## La4Pt6O19 (Pn-3), (111) surface
r²SCAN results
WF: 5.33 eV

## La4Bi2SbAs (P2/m, no. 10)
r²SCAN+rVV10 results
occupied Bi 6p band center relative to the Fermi level: -1.51 eV
Sb 5s orbital occupancy per atom: 1.5
occupied Sb 5s band center relative to the Fermi level: -8.61 eV
Sb 5p orbital occupancy per atom: 3.7
occupied Sb 5p band center relative to the Fermi level: -1.81 eV
As 4s orbital occupancy per atom: 1.6

## potassium niobium selenide KNbSe2 (P63/mmc, no. 194)
r²SCAN shifted to the HSE06 gap results
calculated absorption edge offset above Eg: 0.18 eV
energy at which direct absorption first reaches 10 per micrometre: 1.41 eV
direct-transition absorption coefficient α(589 nm): 30 per μm
η_max of an ideal 0.5 μm thick solar cell (direct transitions only): 28.1 %

## Zn2V2O7 (P-1)
r²SCAN results
E_f: -2.23 eV atom⁻¹

## Cs4GeS4 (P42/nmc)
r²SCAN+rVV10 results
average volume of cesium atoms by Bader partitioning: 39.9 Å³
average volume of germanium atoms by Bader partitioning: 12.1 Å³
average volume of sulfur atoms by Bader partitioning: 37.4 Å³

## glassy Zr0.58Hf0.3La0.12O1.248N0.461
r²SCAN results
remark: a learned potential made the glass
low-frequency dielectric constant: 24.966

## Lu(IO3)F2 (C2, no. 5)
r²SCAN results
Lu 5d orbital occupancy per atom: 1.0
DOS-weighted average of E − E_VBM over occupied Lu 5d states: -3.54 eV
Lu 4f orbital occupancy per atom: 14
DOS-weighted average of E − E_VBM over occupied Lu 4f states: -1.70 eV
I 5p orbital occupancy per atom: 2.2
DOS-weighted average of E − E_VBM over occupied I 5p states: -5.07 eV

## Y4CTe2S (P2/m, no. 10)
r²SCAN results
shear modulus μ: 55.0 GPa
elastic modulus: 135 GPa
Poisson coefficient: 0.23
ρ_calc: 5.71 g/cc
modulus of hydrostatic compression: 81.7 GPa
universal anisotropic index: 0.32

## CdTe(110) (F-43m) on a ThNiSn(110) (F-43m) substrate
r²SCAN+rVV10 results
work of separation per unit area: 1.69 J m-2
minimum interfacial distance: 2.69 Å
interface dipole potential step ΔV: 0.84 eV

## YPdAuSn (F-43m)
r²SCAN results
E_f: -0.78 eV atom⁻¹

## emplectite BiCuS2, antisite bismuth on the sulfur sublattice, 4c site (0.14, 0.25, 0.4), most favorable growth conditions for this defect
r²SCAN+rVV10 with HSE06 band edges results
remark: further charges may be stable
midgap formation energy: 1.59 eV

## Na-Ca-Zn-Bi compound Na2CaZnBi2 (Pmc21, no. 26)
r²SCAN+rVV10 results
Zn 3d orbital occupancy per atom: 10
occupied Zn 3d band center relative to the Fermi level: -7.46 eV
Bi 6s orbital occupancy per atom: 1.8
occupied Bi 6s band center relative to the Fermi level: -10.75 eV
Bi 6p orbital occupancy per atom: 4.7
occupied Bi 6p band center relative to the Fermi level: -2.00 eV

## barium mercury palladium fluoride BaHgPdF6 (C2, no. 5)
r²SCAN results
calculated band-gap energy: 2.19 eV

## half-Heusler ZrNiBi
PBEsol + SOC results
phonon energy ħω below which 50% of the resistivity ρ(77 K) arises: 8.7 meV

## cesium rubidium gallium fluoride Cs2RbGaF6 (Fm-3m, no. 225)
r²SCAN results
splitting of the top two valence bands: 0.00 eV

## Sc-Mn-Ni compound Sc2Mn3Ni (P63/mmc, no. 194)
r²SCAN results
absorptive part of the interband relative permittivity at 3 eV: 13
absorptive part of the interband relative permittivity at 5 eV: 7.3

## calcium aluminum fluoride CaAlF5 (Immm, no. 71)
r²SCAN results
average volume of calcium atoms by Bader partitioning: 11.9 Å³
average volume of aluminum atoms by Bader partitioning: 3.0 Å³
average volume of fluorine atoms by Bader partitioning: 15.7 Å³

## strontium yttrium selenide SrY2Se4 (Fd-3m, no. 227)
GGA-PBEsol results
remark: without LO-TO splitting
ω_max(Γ): 215 cm⁻¹

## W-Mo-Rh-Ag compound WMoRhAg (Pmmm, no. 47)
r²SCAN results
volume: 15.3 A^3/atom

## Ba6AgSe2I3 (C2/m, no. 12)
r²SCAN+rVV10 results
DOS at the Fermi level (SOC included): 0.30 per eV per atom

## low-temperature LiGaSi2O6 clinopyroxene
r²SCAN results
average volume of lithium atoms by Bader partitioning: 3.3 Å³
average volume of gallium atoms by Bader partitioning: 6.9 Å³
average volume of silicon atoms by Bader partitioning: 2.7 Å³
average volume of oxygen atoms by Bader partitioning: 14.2 Å³

## MgZnTeSe (R3m, no. 160)
r²SCAN+rVV10 and r²SCAN results
centre of the most intense infrared absorption band: 276 cm⁻¹
integrated molar absorption coefficient of the strongest IR band: 378 km/mol
sum of IR intensities: 877 km/mol
highest longitudinal-optic (LO) polar mode frequency: 305 cm⁻¹

## Mo-Pt-Cd compound MoPt2Cd (P4/mmm, no. 123)
LDA results
mean density of states in a window of roughly ±0.4 eV centred on EF: 0.539 states/eV per atom

## La-Co-Sn compound LaCo6Sn4 (P-6m2, no. 187)
r²SCAN results
bare plasma frequency ωpl: 3.35 eV
√⟨v_F²⟩: 4.69 ×10⁵ m/s
ρλ: 25.6 ×10⁻¹⁶ Ω m²
smallest intraband plasma frequency: 3.01 eV
ħω_p (max): 3.94 eV
figure of merit ρλ along the optimal transport axis: 19.6 ×10⁻¹⁶ Ω m²